First-principles data

formula, space group, case, method, "theoretical direct gap E_g,dir [eV]"
MoWS3Se, -, "ultrathin sheet, uniaxially strained in-plane by +1%, normal to a shortest lattice vector", GW (G0W0@r2SCAN), 2.575
In3SiCN3, Pm, -, RS-DDH, 1.671